DFT results

Au₂MgSiTe₄ (No. 82) by rMGGAC -> calculated minimum direct band gap 1.194 eV
Rb₂CuFe(CN)₆ (No. 139) by HSE06 hybrid DFT -> high-frequency dielectric constant 2.77, RI 1.66, birefringence 0.049, R (below E_g) 0.062, electronic polarizability α_e 24.2 Å³ per formula unit
Gd₄Si₃S₁₂ (No. 161) by r²SCAN shifted to the HSE06 gap -> long-wavelength index of refraction 2.48, high-frequency dielectric constant 6.13, index of refraction at 589 nm 2.60, long-wavelength birefringence 0.014, birefringence Δn at 589 nm 0.014, ν_d 15
scandium carbide Sc₆C (No. 162) by DFT (PBEsol) -> elastic stiffness c33 118.4 GPa, elastic stiffness c44 20.50 GPa, Poisson's ratio from the Hill-averaged bulk and shear moduli 0.304, polycrystalline P-wave velocity 5.559 km/s, v_t (polycrystal) 2.950 km/s, θ_D from the mean sound velocity 353.9 K
cobalt-hafnium-iron glass (70 at.% Co, 18 at.% Hf and 12 at.% Fe) by r2SCAN meta-GGA (remark: a learned potential made the glass) -> dens. 10.4 g/cm^3
amorphous Si76N24 at 2.488 g/cm³ by r²SCAN+rVV10 (remark: a learned potential made the glass; this method failed its lab check; its conductivities tend to be low) -> thermal conductivity (Allen-Feldman, 100 K) 0.436 W/(m K), thermal conductivity (Allen-Feldman, 150 K) 0.607 W/(m K), thermal conductivity (Allen-Feldman, 200 K) 0.712 W/(m K), thermal conductivity (Allen-Feldman, 250 K) 0.778 W/(m K), thermal conductivity (Allen-Feldman, 400 K) 0.870 W/(m K), thermal conductivity (Allen-Feldman, 500 K) 0.896 W/(m K)
ordered NiPSe₁.₅S₁.₅ (No. 1) by r²SCAN+rVV10 -> magnetic moment per atom 0.00 Bohr magnetons per atom
monoclinic potassium ferricyanide (No. 14) by r2SCAN meta-GGA (remark: without LO-TO splitting) -> highest-frequency Γ mode without LO–TO splitting 2182 cm-1